DFT results

Task: estimate the DFT (r2SCAN) result for monoclinic Pt3Si (space group P21/m).
Answer: N(E_F) 0.35 per eV per atom

Task: estimate the DFT (r2SCAN) result for monoclinic Ag2AuF3 (space group C2/m).
Answer: N(E_F) 0.23 per eV per atom

Task: estimate the r2SCAN+rVV10 result for Ca2PdSi (space group R3m).
Answer: N(E_F) 0.58 per eV per atom

Q: What does DFT (r2SCAN) give for monoclinic Mg2Pd4Pt3 (space group C2/m)?
A: The N(E_F) is 0.82 per eV per atom.

Task: estimate the DFT (r2SCAN) result for orthorhombic CaFe2PN (space group Cmcm).
Answer: N(E_F) 0.10 per eV per atom

Task: estimate the DFT (r2SCAN) result for monoclinic CmCrPo2O (space group C2/m).
Answer: N(E_F) 0.29 per eV per atom

Task: estimate the DFT (r2SCAN) result for L21 Pd2HfAl.
Answer: N(E_F) 0.55 per eV per atom

Q: What does DFT (r2SCAN) give for hexagonal Ba5In5Sn (space group P-6m2)?
A: The N(E_F) is 0.33 per eV per atom.

Q: What does r2SCAN+U give for Mn6O11F (space group C2)?
A: The N(E_F) is 0.11 per eV per atom.

Q: What does DFT (r2SCAN) give for cubic ScTaFeCo (space group F-43m)?
A: The N(E_F) is 0.42 per eV per atom.

Task: estimate the DFT (r2SCAN) result for Co3Se2S2 (space group C2/m).
Answer: N(E_F) 0.022 per eV per atom

Task: estimate the DFT (r2SCAN) result for hexagonal TbCo6Ge6 (space group P6/mmm).
Answer: N(E_F) 0.23 per eV per atom